HSE06+SOC run on rhombohedral Mg3Si9B36C (No. 160) finished: ni at 900 K = 7.8e+15 cm⁻³
r²SCAN+rVV10 with HSE06 band edges run on Fm-3m SnF3(100) on Fm-3m Xe(100) finished: barrier height for holes going from SnF3 to Xe = 0.206 eV, barrier height for electrons going from Xe to SnF3 = -2.79 eV
r²SCAN run on cubic Sc3Ga5O12 (No. 230) finished: average on-site force constant of Sc = 165 N/m, average on-site force constant of Ga = 364 N/m, average on-site force constant of O = 237 N/m
r²SCAN run on tetragonal BaAg2Si2 (No. 139) finished: shortest Si–Si bond length = 2.37 Å, NN Ag–Si separation = 2.69 Å, NN Ba–Si separation = 3.45 Å
PBEsol+U run on orthorhombic EuZrS3 (No. 62) finished: frequency of the most intense IR-active phonon = 297 cm⁻¹, infrared intensity IIR of the strongest IR-active phonon = 937 km/mol, sum of infrared (IR) band intensities = 5755 km/mol, highest polar longitudinal optical phonon frequency = 389 cm⁻¹
HSE run on triclinic Ca4Ti4O11 (No. 1) finished: computed smallest valence-to-conduction band separation at the same k-point = 0.91 eV
r²SCAN+U run on orthorhombic WMoO4 (No. 65), absolute temperature 300 K finished: frequency at 50% cumulative lattice thermal conductivity = 94 cm⁻¹, frequency at 90% cumulative lattice thermal conductivity = 238 cm⁻¹
optPBE-vdW run on rhombohedral Ti3SeS5 (No. 146), at the lattice parameters of Zr3SeS5 finished: computed energy band gap = 0.30 eV
r²SCAN+rVV10 run on C4H12Cu2F4N2O4 (C2/c) finished: energy separation to the next valence band of the same spin = 0.09 eV
r²SCAN run on BaY2ZnO5 (Pnma), at 300 K finished: frequency at 50% cumulative lattice thermal conductivity = 56 cm⁻¹, frequency at 90% cumulative lattice thermal conductivity = 209 cm⁻¹
r²SCAN run on tetragonal BaCa2MgPt (No. 123) finished: reflectance at 450 nm = 44 %, reflectance at 550 nm = 48 %, reflectance at 633 nm = 55 %, reflectance at 650 nm = 56 %
r²SCAN+rVV10 run on monoclinic K2UPuS4 (No. 10) finished: Pu 5f orbital occupancy per atom = 5.3, centroid of the occupied Pu 5f PDOS (EF = 0) = -1.15 eV, S 3p orbital occupancy per atom = 4.7, centroid of the occupied S 3p PDOS (EF = 0) = -3.72 eV
r²SCAN+rVV10 run on monoclinic La4IrNSe2 (No. 10), 193Ir Mössbauer spectrum finished: Ir Mössbauer isomer shift with respect to iridium metal = 4.07 mm/s
r²SCAN+rVV10 run on orthorhombic MnCo2In3 (No. 65) finished: computed energy band gap = 0.00 eV
r²SCAN+U shifted to the HSE06 gap run on KNiInF6 (P-31c) finished: index of refraction at 589 nm for light polarized perpendicular to the c-axis = 1.45, refractive index along the c axis at 589 nm = 1.42
r²SCAN+U run on rhombohedral SmFe3(BO3)4 (No. 155), (01-12) slab, a half-occupied layer of O termination above FeB, a half-occupied layer of O and O finished: surface formation energy = 1.09 J m⁻²